Computed values

## Cr$_2$MnIrN in Pmm2
r²SCAN + spin-orbit coupling results
MAE/V: 13.9 MJ/m³
magnetocrystalline anisotropy (MCA): 1.7 meV per magnetic atom

## ordered Mg$_{0.5}$Zn$_{0.5}$S in P-4m2, sulfur on the zinc site
r²SCAN with HSE06 band edges results
photoluminescence linewidth at 300 K for recombination of a valence-band hole with the defect in charge state -1: 0.57 eV

## K$_2$Ag$_4$S$_3$ in C2/m, potassium vacancy, Wyckoff 4i, at 0.17 0 0.34 in direct coordinates
HSE06 hybrid DFT results
(0/-1) CTL above the VBM: 0.03 eV
(0/-1) CTL below the CBM: 0.85 eV

## ScCu$_9$Sn$_2$ in R-3m
r2SCAN meta-GGA results
real part of the dielectric constant at a wavelength of 633 nm: -12
ε$_2$ at 633 nm: 19